Q: What does r²SCAN give for Al4NiRh2 in #166?
A: The elastic constant C11 is 290 GPa, the elastic constant C12 is 114 GPa, the elastic constant C13 is 107 GPa, the elastic constant C33 is 264 GPa, the elastic constant C44 is 77.1 GPa and the elastic constant C14 is 1.1 GPa.

Q: What does r2SCAN+rVV10 give for Na3Y2PaSe6 in C2/m?
A: The computed band gap is 0.0 eV.

Task: estimate the r2SCAN+rVV10 shifted to the HSE06 gap result for Ge2Na4Te5 in #2.
Answer: zero-frequency electronic refractive index 2.65, optical permittivity ε_opt 7.03, n at 589 nm 3.31, Δn(λ → ∞) 0.323, 589 nm birefringence 0.567 and optical absorption edge at 1 μm⁻¹ (direct transitions only) 1.98 eV

Q: What does r²SCAN give for Fe4LiNb2P4Sc in #51?
A: The site magnetic moment (max.) is 2.42 μ_B, the net magnetization is 0.00 T, the absolute value of the spin polarization at E_F is 0.00 % and the ferromagnetic stabilization energy relative to the lowest competing magnetic order is -17.9 meV per magnetic atom.